Calculated properties

| Formula | Symmetry | Case | Functional | Remark | Result |
|---|---|---|---|---|---|
| VBr2 | P-3m1 | at 600 K | r2SCAN+U+rVV10 | - | cubic force at classical thermal amplitudes (% of harmonic) 29; percentage contribution of four-phonon processes to the scattering of heat-carrying phonons 22; percent of lattice heat conduction due to interband phonon tunneling 1 |
| Cu2InGaS4 | I-4, #82 | Mg(Cu) defect, Wyckoff 2c, x = 0, y = 0.5, z = 0.25 | r2SCAN with HSE06 band edges | - | transition level ε(+/0) measured from the VBM 1.65 eV; transition level ε(+/0) measured down from the CBM 0.02 eV |
| Ag2SnTeS2 | Imm2, #44 | - | r2SCAN+rVV10 | - | calculated density 5.44 g/cc; energy above the convex hull of competing phases 67 meV atom⁻¹; atomization energy per atom 3.31 eV/atom |
| Pt2AgGa | I4/mmm, #139 | - | HSE | - | mean atomic volume 15.3 Å³ per atom |
| Y3AgS | Pnma, #62 | - | r2SCAN+rVV10 | - | average partial charge on yttrium by Bader partitioning 1.36 e; average partial charge on silver by Bader partitioning -2.30 e; average partial charge on sulfur by Bader partitioning -1.79 e |
| Ba2ScPd3Sb4 | P-4m2, #115 | - | r2SCAN+rVV10 | - | electronic DOS at the Fermi energy 0.34 per eV per atom |
| amorphous SiO₂-MgO-Al₂O₃ (molar ratio 57.3:34.6:8.1) | - | - | a learned potential | - | mass density (ρ) 2.536 g/cc; number density n 75.929 atoms/nm³; coordination number averaged over all cations 4.275 |
| 21R-silicon carbide | R3m, #160 | Si(i) defect | r2SCAN with HSE06 band edges | further charges may be stable | transition level ε(4+/2+) measured from the VBM 1.23 eV; transition level ε(4+/2+) measured down from the CBM 1.50 eV; transition level ε(2+/0) measured from the VBM 2.42 eV; transition level ε(2+/0) measured down from the CBM 0.32 eV |